Calculated properties

## NaTl$_{4}$Br$_{5}$ in Immm
r²SCAN+rVV10 results
volume of the unit cell (Z = 2): 675.4 Å³

## CdSn$_{2}$GeO$_{4}$ in Cm
rev-vdW-DF2 results
cell volume V: 254.8 Å³
number of atoms in the cell: 16

## Hf$_{5}$Zr$_{4}$B$_{2}$C$_{8}$ in R-3m
DFT-r2SCAN results
unit cell volume (hexagonal axes, Z = 3): 703.4 Å³

## Cs$_{2}$Na$_{2}$SeTe in P4mm
LAK results
cell volume V: 225.7 Å³
number of atoms in the cell: 6

## NaCu6O8 in Fm-3m
DFT-r2SCAN results
volume of the conventional unit cell: 735.6 Å³
number of formula units Z: 4

## HfMoN in P4/nmm
DFT-r2SCAN results
conventional cell volume (6 atoms): 78.85 Å³

## GaCl$_{2}$I in P-1
r²SCAN+D3(BJ) results
unit cell volume (Z = 2): 257.6 Å³

## TaVSi4 in F222
DFT-PBE results
unit-cell volume (24 atoms): 333.1 Å³
volume per atom: 13.88 Å³

## LaMn$_{3}$O$_{4}$ in Pm-3n
DFT-r2SCAN results
cell volume V: 202.5 Å³
number of atoms in the cell: 16

## Y$_{4}$Au$_{3}$Li in P4/mmm
PET-MAD-S 1.6 (machine-learned potential) results
unit cell volume (8 atoms): 188.5 Å³

## InB$_{5}$P$_{3}$As$_{3}$ in Cm
DFT-PBEsol results
cell volume (24 atoms): 345.5 Å³

## ZrTiCoIn in P4mm
DFT-PBEsol results
volume of the conventional unit cell: 67.97 Å³
number of formula units Z: 1

## La$_{2}$Ru$_{2}$In in C2/c
DFT-r2SCAN results
conventional cell volume: 477.6 Å³
number of formula units Z: 4

## W$_{2}$Ru in I4/mmm
DFT-PBEsol results
unit-cell volume (Z = 2): 90.83 Å³

## NiPt in R-3m
PET-OMat-S (machine-learned potential) results
cell volume V (hexagonal axes): 80.77 Å³
number of formula units Z: 3

## HgZnSSe in P3m1
Stillinger-Weber (force field) results
unit cell volume: 96.04 Å³
number of atoms in the cell: 4

## GaB$_{7}$N$_{8}$ in P3m1
DFT-PBEsol results
conventional cell volume: 104.1 Å³
number of atoms in the cell: 16
volume per atom: 6.508 Å³

## Y3Zn2In3 in P-62m
SevenNet-l3i5 (machine-learned potential) results
unit cell volume (8 atoms): 194.7 Å³
volume per atom: 24.34 Å³

## antiperovskite Ca$_{3}$SnO in Pm-3m
DFT-r2SCAN results
unit cell volume (Z = 1): 111.8 Å³

## Mg$_{3}$O$_{2}$Te in P-3m1
revTPSS results
unit cell volume (6 atoms): 86.72 Å³

## PdPtAl$_{2}$ in Fm-3m
DFT-r2SCAN results
unit cell volume (Z = 4): 228.6 Å³

## B3N2P in I-4m2
DFT-PBEsol results
volume of the conventional unit cell: 91.19 Å³
number of atoms in the cell: 12

## WC-type TaC
DFT-PBEsol results
unit cell volume (Z = 1): 22.61 Å³

## Ru$_{5}$Os$_{3}$PdPt in R3m
DFT-r2SCAN results
cell volume V (hexagonal axes): 419.1 Å³
number of atoms in the cell: 30

## BaB$_{5}$C$_{2}$N$_{2}$H$_{3}$ in Cm
DFT-HSE06 results
conventional cell volume (Z = 2): 263.9 Å³

## B2 ZrRu in Pm-3m
MACE-MPA-0 (machine-learned potential) results
unit-cell volume: 35.21 Å³
number of formula units Z: 1

## MgZn$_{3}$Se$_{3}$Te in R3m
DFT-PBEsol results
cell volume V (hexagonal axes, 24 atoms): 593.1 Å³

## Mg4ZnO5 in Immm
PBEsol+D3(BJ) results
unit cell volume: 186.2 Å³
number of formula units Z: 2

## Ge$_{2}$Si$_{3}$ in R-3m
DFT-PBE results
unit cell volume (hexagonal axes, 30 atoms): 653.3 Å³
volume per atom: 21.78 Å³

## CoPd in R-3m
DFT-PBEsol results
volume of the conventional unit cell (hexagonal axes, 6 atoms): 76.43 Å³

## wolframite-type MgWO$_{4}$
PET-OMat-S (machine-learned potential) results
conventional cell volume (12 atoms): 137.4 Å³

## Mo$_{2}$WSi$_{3}$C$_{6}$ in P3m1
PET-OMat-S (machine-learned potential) results
conventional cell volume (Z = 1): 139.3 Å³